At the r²SCAN+rVV10 level, the (10-12) surface plane of MgAs2O6 (space group P-31m) shows a surface energy σ of 1.13 J m⁻².

At the r²SCAN level, the (110) surface plane of ScFe3Co4 (space group Im-3m) shows a surface energy σ of 2.30 J m⁻².

At the r²SCAN level, the (010) surface plane of double perovskite bismuth nickel manganese oxide (space group P2_1/c) shows a surface energy σ of 0.98 J m⁻².

According to r²SCAN, the (010) surface plane of La2Ni2In (space group Pbam) (La-terminated, with Ni beneath) has a surface energy σ of 1.15 J m⁻².

At the r²SCAN level, the (110) surface plane of MnHf2O5 (space group Cmcm) shows a surface energy σ of 0.98 J m⁻².

At the r²SCAN+rVV10 level, the (111) surface of Zr3Cd2O (space group P4132) shows a surface energy σ of 1.77 J m⁻².

According to r²SCAN, the (11-21) surface of Pr3Co13B2 (space group P6/mmm) has a surface energy σ of 1.85 J m⁻².

According to r²SCAN, the (120) surface plane of HfZrN (space group Pmn2_1) has a surface energy σ of 2.49 J m⁻².

At the r²SCAN level, the (11-22) surface plane of Nb2Co3Ga (space group P6_3/mmc) shows a surface energy σ of 2.51 J m⁻².

At the r²SCAN+rVV10 level, the (121) surface plane of MgScInS4 (space group Imma) shows a surface energy σ of 0.83 J m⁻².

According to r²SCAN, the (011) surface plane of TlAu3S2 (space group Ima2) (remark: may be polar) has a surface energy σ of 0.55 J m⁻².

At the r²SCAN level, the (012) surface plane of Nd3CuO6 (space group P2/m) shows a surface energy σ of 1.16 J m⁻².

At the HISS level, the (110) surface plane of SrMg4 (space group I4/m) (5.1 Å thin film) (remark: doubtful: it includes the strain energy of another functional's geometry) shows a surface energy σ of 0.62 J m⁻².

At the r²SCAN+rVV10 level, the (103) surface of CdInCl3 (space group Pnma) shows a surface energy σ of 0.24 J m⁻².

According to GGA-PBEsol, the (11-20) surface of TlGeSbBr6 (space group P312) (10.7 Å film) has a surface energy σ of 0.14 J m⁻².

According to r²SCAN, the (100) surface of Pd5GaAs (space group P4/mmm) (ending in half a plane of Pd2Ga over Pd3As) has a surface energy σ of 1.33 J m⁻².

At the r²SCAN+U level, the (110) surface plane of Bi2Mn2O7 (space group Fd-3m) (remark: may be polar) shows a surface energy σ of 0.74 J m⁻².

According to r²SCAN+rVV10, the (20-21) surface plane of Bi3OSe3 (space group P6_3/m) (remark: perhaps lowered by a distortion) has a surface energy σ of 0.33 J m⁻².

At the r²SCAN+rVV10 level, the (001) surface plane of strontium orthostannate (Sr2SnO4) (space group Cmce) shows a surface energy σ of 1.23 J m⁻².

According to r²SCAN, the (103) surface plane of Gd4Co3Ga16 (space group P4/mmm) has a surface energy σ of 1.30 J m⁻².

According to r²SCAN, the (2-1-11) surface of SrBi2O6 (space group P-31m) has a surface energy σ of 0.82 J m⁻².

At the r²SCAN level, the (001) surface plane of Si2BP (space group I-42d) (remark: may be polar) shows a surface energy σ of 1.82 J m⁻².

At the r²SCAN level, the (10-11) surface plane of Sc3Os3BeGe2 (space group P-62m) shows a surface energy σ of 2.11 J m⁻².

According to GGA-PBEsol, the (30-31) surface of IrB (space group P-6m2) has a surface energy σ of 2.34 J m⁻².

According to r²SCAN, the (001) surface plane of Cu3Ta4O12 (space group C2/m) has a surface energy σ of 0.51 J m⁻².

According to r²SCAN+rVV10, the (100) surface plane of B1 lead telluride has a surface energy σ of 0.36 J m⁻².

According to r²SCAN, the (001) surface plane of Mn5CoGe2 (space group Amm2) has a surface energy σ of 1.33 J m⁻².

At the r²SCAN level, the (001) surface of Mn4Cu (space group I4/mmm) shows a surface energy σ of 1.93 J m⁻².

According to r²SCAN+rVV10, the (0001) surface plane of KHgSnNb3S6 (space group P6_3) has a surface energy σ of 0.26 J m⁻².

According to r²SCAN, the (11-20) surface plane of ULa2O6 (space group P-3m1) (7.8 Å thin film) has a surface energy σ of 0.99 J m⁻².

According to r²SCAN, the (111) surface plane of bismuth scandate (BiScO3) (space group C2/c) has a surface energy σ of 0.76 J m⁻².

According to r²SCAN+rVV10, the (010) surface plane of HgCd2S3 (space group Cmc2_1) (HgCd2S3-terminated, with HgCd2S3 beneath) has a surface energy σ of 0.46 J m⁻².